DFT results

compound, space group, method, remark, magnetic moment per formula unit [μB]
Ni2Co3Pd, #187, r²SCAN+rVV10, another spin order may be lower, 7.51